According to r2SCAN, ScPdPtAg (space group Pmmm) (remark: metallic, and in good metals electrons carry most of the heat) has a ratio of bulk to shear moduli (K/G) of 2.40, a longitudinal elastic wave velocity (v_l) of 4.59 km/s, a v_t of 2.38 km/s, a Debye-averaged speed of sound of 2.66 km/s, a θ_D of 312 K and a minimum lattice thermal conductivity κ_min of 0.81 W/(m·K). According to r2SCAN, Zn3Ni2Hf (space group P6/mmm, No. 191) (remark: metallic, and in good metals electrons carry most of the heat) has a ratio of bulk to shear moduli (K/G) of 2.15, a longitudinal elastic wave velocity (v_l) of 5.02 km/s, a v_t of 2.69 km/s, a Debye-averaged speed of sound of 3.00 km/s, a θ_D of 373 K and a minimum lattice thermal conductivity κ_min of 1.0 W/(m·K). According to r2SCAN, AuZrHf (space group P4/mmm, No. 123) (remark: metallic, and in good metals electrons carry most of the heat) has a ratio of bulk to shear moduli (K/G) of 2.42, a longitudinal elastic wave velocity (v_l) of 4.10 km/s, a v_t of 2.11 km/s, a Debye-averaged speed of sound of 2.37 km/s, a θ_D of 256 K and a minimum lattice thermal conductivity κ_min of 0.61 W/(m·K). According to r2SCAN+rVV10, RbSb (space group P21/c, No. 14) has a ratio of bulk to shear moduli (K/G) of 2.48, a longitudinal elastic wave velocity (v_l) of 2.46 km/s, a v_t of 1.26 km/s, a Debye-averaged speed of sound of 1.41 km/s, a θ_D of 122 K and a minimum lattice thermal conductivity κ_min of 0.23 W/(m·K).